Task: estimate the r2SCAN result for CrB-type YSi (Cmcm).
Answer: mass density 4.47 g cm⁻³, E_hull (compound itself excluded from the hull) -77 meV atom⁻¹, cohesive energy Ec 5.29 eV/atom and Fermi-level density of states 0.48 per eV per atom
Experimentally, it has a density of 4.53 g/cm³ (X-ray).

Q: What does r2SCAN give for Na2PdO2 (Immm)?
A: The mass density is 4.55 g cm⁻³, the E_hull (compound itself excluded from the hull) is -78 meV atom⁻¹ and the cohesive energy Ec is 3.62 eV/atom.
Measurements on Na2PdO2 (orthorhombic) find a density of 4.6 g/cm³ (X-ray density, X-ray diffraction).